Calculated properties

Within r²SCAN, orthorhombic-I zirconia (space group Pbca) is found to have a first-shell Zr bond distance (max.) of 2.233 Å.